Computed values

r2SCAN+rVV10 predicts that KAgC$_{2}$ (space group P4/mmm) has a K$_{0}$ of 35 GPa. r²SCAN gives KIrGe4 (space group I4/mcm) a K$_{0}$ of 46 GPa. PBEsol predicts that MoVC$_{2}$ (space group R3m) has a K$_{0}$ of 234 GPa. PBEsol gives O3-NaRhO$_{2}$ (space group R$\bar{3}$m) (+3% biaxial strain in the (11-20) plane) a K$_{0}$ of 107 GPa. r²SCAN gives half-Heusler TiIrSn a K$_{0}$ of 158 GPa. PBEsol gives NbIrCo2 (space group P4/mmm) a K$_{0}$ of 289 GPa. r²SCAN gives Pd8B (space group P-3m1) a K$_{0}$ of 177 GPa. r²SCAN gives Na$_{4}$BiAlO$_{6}$ (space group C2) a K$_{0}$ of 96 GPa.